DFT results

rhombohedral KScTe2 (R-3m)
functional: DFT (r2SCAN)
unit-cell volume (hexagonal axes): 391.2 Å³
number of formula units Z: 3

monoclinic LiCaGaN2 (P2_1/c)
functional: DFT (r2SCAN)
unit-cell volume (Z = 4): 234.8 Å³